{"compound": "Ti2Ta2O9", "space_group": "C2/m", "system": "(001) surface", "method": "r2SCAN", "surface ionization potential [eV]": 7.62}
{"compound": "ScIn(PO₄)₂", "space_group": "I4̄m2", "system": "(100)-oriented surface, outermost layer 2 O, subsurface ScInP₂O₄, from the bulk band edges", "method": "HSE06", "surface ionization potential [eV]": 9.19}
{"compound": "Li2La2Ti3O10", "space_group": "I4/mmm", "system": "(101) surface, ending in Li over O, from the bulk band edges", "method": "HSE06", "surface ionization potential [eV]": 6.96}
{"compound": "manganese(II) metasilicate", "space_group": "P2₁/c", "system": "(100)-oriented surface, outermost layer a half-occupied layer of Mn, subsurface 2 O, from the bulk band edges", "method": "HSE06", "surface ionization potential [eV]": 4.50}
{"compound": "dioxomolybdenum(VI) nitrate", "space_group": "P2₁/c", "system": "(101̄)-oriented surface, outermost layer a half-occupied layer of O, subsurface N, 2 O, O, Mo, O, a half-occupied layer of O and 2 O, from the bulk band edges", "method": "HSE06", "surface ionization potential [eV]": 9.40}
{"compound": "MgCdSi₂As₄", "space_group": "I4̄", "system": "(001)-oriented surface, outermost layer a half-occupied layer of CdSi, subsurface 2 As, from the bulk band edges", "method": "HSE06", "surface ionization potential [eV]": 5.07}
{"compound": "KNa2CrO4", "space_group": "I-42m", "system": "(100) surface, 5.7 Å film", "method": "r2SCAN", "surface ionization potential [eV]": 3.71}
{"compound": "ScAlCl₆", "space_group": "R3", "system": "2D form, 2 ML", "method": "r²SCAN+D3(BJ)", "surface ionization potential [eV]": 8.38}
{"compound": "MgAlON", "space_group": "Pca2₁", "system": "(110)-oriented surface, outermost layer AlN, subsurface AlN, from the bulk band edges", "method": "r2SCAN", "surface ionization potential [eV]": 5.92}
{"compound": "Sr₂MnZrS₅", "space_group": "Cmc2₁", "system": "(010)-oriented surface, outermost layer a half-occupied layer of S, subsurface MnS, from the bulk band edges", "method": "r2SCAN", "surface ionization potential [eV]": 6.17}
{"compound": "Zr₂Pt₂GaBi", "space_group": "I4̄2d", "system": "(001)-oriented surface, outermost layer a half-occupied layer of Pt, subsurface Zr₂GaBi, from the bulk band edges", "method": "r2SCAN", "surface ionization potential [eV]": 4.62}
{"compound": "LaCuO₃", "space_group": "Pbcm", "system": "(110)-oriented surface, film 7.6 angstroms in thickness", "method": "HISS", "surface ionization potential [eV]": 5.76}
{"compound": "SnN₂Se₂", "space_group": "C2/m", "system": "(100)-oriented surface, outermost layer Se, subsurface N, from the bulk band edges", "method": "HSE06", "surface ionization potential [eV]": 6.77}
{"compound": "SrLaAuTe₂S", "space_group": "Cmcm", "system": "(011)-oriented surface, outermost layer Au (out of AuTe), subsurface Te (out of AuTe) and S, from the bulk band edges", "method": "r²SCAN+rVV10", "surface ionization potential [eV]": 5.36}
{"compound": "MgZn2Se3", "space_group": "Cc", "system": "(010) surface, ending in MgZnSe2 over MgZnSe2, from the bulk band edges", "method": "r2SCAN", "surface ionization potential [eV]": 6.06}
{"compound": "In2O3", "space_group": "Pbcn", "system": "(001) surface, ending in half a plane of O over O and In, from the bulk band edges", "method": "HSE06", "surface ionization potential [eV]": 7.75, "lab value": "In2O3 (Ia-3): surface ionisation energy = 8.15 eV"}
{"compound": "MoO2", "space_group": "Fm-3m", "system": "(110) surface, 8.7 Å film", "method": "r2SCAN", "surface ionization potential [eV]": 4.21}
{"compound": "ilmenite-type ZnSnO3", "space_group": "R-3", "system": "(10-17) surface, ending in O over ZnO and SnO, from the bulk band edges", "method": "r2SCAN", "surface ionization potential [eV]": 7.67}
{"compound": "SrS", "system": "(001) film, about 15 Å thick, with Pb for the outermost Sr", "method": "LAK", "ionization potential [eV]": 4.77}
{"compound": "CaPdSn₂O₆", "space_group": "Cmmm", "system": "(021)-oriented surface", "method": "r²SCAN+rVV10", "surface ionization potential [eV]": 4.88}
{"compound": "CuZn₂AlSe₄", "space_group": "I4̄2m", "system": "(101)-oriented surface, outermost layer a half-occupied layer of Cu, subsurface Se, from the bulk band edges", "method": "HSE06", "surface ionization potential [eV]": 5.98}
{"compound": "chalcopyrite cadmium germanium diarsenide", "system": "(110)-oriented surface", "method": "r2SCAN", "surface ionization potential [eV]": 5.24}
{"compound": "zinc molybdenum oxide", "space_group": "P1̄", "system": "(011̄)-oriented surface, outermost layer O, subsurface 2 O, from the bulk band edges", "method": "HSE06", "surface ionization potential [eV]": 8.41}
{"compound": "antifluorite dirubidium oxide", "system": "(111)-oriented surface", "method": "r2SCAN", "surface ionization potential [eV]": 1.70}